- ordered Ga$_{0.625}$Al$_{0.375}$Se in P3m1: MACE-MPA-0+D3(BJ) (machine-learned potential) unit cell volume 395.9 Å³, number of atoms in the cell 16
- Ni6B5 in C2/c: r2SCAN meta-GGA unit cell volume (Z = 4) 358.2 Å³
- tetragonal lead titanate: r2SCAN+rVV10+SOC unit cell volume (Z = 1) 63.59 Å³
- TiO2 in P3121: MACE-MPA-0 (machine-learned potential) unit cell volume 177.5 Å³, number of atoms in the cell 9, volume per atom 19.72 Å³
- In2GaAuO6 in P-1: HSE06 hybrid DFT unit cell volume 115.1 Å³, number of formula units Z 1
- Ti3ZnN in Pm-3m: r2SCAN meta-GGA volume of the unit cell 68.20 Å³, number of formula units Z 1, volume per atom 13.64 Å³
- In$_{5}$AlS$_{9}$ in P6$_{3}$cm: r2SCAN+rVV10 cell volume V (Z = 2) 657.6 Å³, volume per atom 21.92 Å³
- In$_{6}$AlGaPtO$_{8}$ in F-43m: DFT (PBEsol) cell volume V (Z = 4) 995.5 Å³
- ErCoC$_{2}$ in Amm2: r2SCAN meta-GGA volume of the unit cell 92.48 Å³, number of formula units Z 2
- RbSc(SeO3)2 in P63mc: DFT (PBEsol) cell volume V 331.4 Å³, number of formula units Z 2
- lead sulfate (PbSO$_{4}$) in Cmcm: DFT (PBE) cell volume V 405.4 Å³, number of atoms in the cell 24, volume per atom 16.89 Å³
- indium(I) iodide (InI) in Cmcm: AM05 conventional cell volume (Z = 4) 288.6 Å³, volume per atom 36.07 Å³
- carbon disulfide (CS$_{2}$) in Pnma: r2SCAN+D3(BJ)-ATM cell volume 315.1 Å³, number of formula units Z 4
- Rb$_{2}$Tl$_{2}$Br$_{5}$ in Ima2: r2SCAN+rVV10 volume of the conventional unit cell (Z = 4) 1464 Å³
- TiMo$_{2}$S$_{6}$ in Cm: r2SCAN+rVV10 cell volume V 328.9 Å³, number of formula units Z 2
- La$_{2}$Pt in I4/mcm: vdW-DF-cx conventional cell volume 336.1 Å³, number of atoms in the cell 12, volume per atom 28.01 Å³
- molybdenum phosphide (MoP) in P6$_{3}$/mmc: DFT (PBEsol) volume of the conventional unit cell 112.9 Å³, number of atoms in the cell 8
- Ti3Ga4 in I4/mmm: r2SCAN meta-GGA volume of the conventional unit cell (14 atoms) 223.7 Å³, volume per atom 15.98 Å³
- AgCuHfSe$_{3}$ in Cmcm: DFT (PBEsol) unit cell volume (24 atoms) 472.7 Å³
- InAlO$_{3}$ in R-3: r2SCAN meta-GGA unit-cell volume (hexagonal axes) 315.0 Å³, number of atoms in the cell 30
- Ba2B3S6Br in R-3c: HSE06 hybrid DFT conventional cell volume (hexagonal axes) 4154 Å³, number of formula units Z 12
- SrCu$_{2}$Al$_{9}$ in P6/mmm: PET-OMat-S (machine-learned potential) cell volume 221.7 Å³, number of formula units Z 1
- ZrCoAs in P4/nmm: PET-OMat-S (machine-learned potential) unit cell volume (Z = 2) 108.1 Å³
- Sb in Im-3m: DFT (PBEsol) volume of the unit cell 51.96 Å³, number of atoms in the cell 2, volume per atom 25.98 Å³
- In$_{4}$AlSb$_{3}$P$_{2}$ in Cm: DFT (PBEsol) unit cell volume (20 atoms) 589.0 Å³
- TiFe$_{2}$P in Fm-3m: r2SCAN meta-GGA cell volume V 179.2 Å³, number of atoms in the cell 16
- Gd2Ge2WSiO12 in C2: r2SCAN+U unit cell volume 420.1 Å³, number of formula units Z 2, volume per atom 11.67 Å³
- Mo$_{2}$Re$_{2}$O$_{13}$ in Cmc2$_{1}$: r2SCAN+U+rVV10 unit cell volume (Z = 4) 882.6 Å³, volume per atom 12.98 Å³
- TiTaSi2 in P-6m2: rev-vdW-DF2 cell volume (4 atoms) 61.74 Å³
- LiHg$_{4}$ in Im-3m: r2SCAN meta-GGA volume of the unit cell (10 atoms) 249.4 Å³
- Hg$_{3}$SSe$_{2}$ in P3m1: SCAN unit-cell volume 167.8 Å³, number of atoms in the cell 6
- hexagonal NaYNi2P2 in P6_3/mmc: r2SCAN meta-GGA unit-cell volume (Z = 2) 208.6 Å³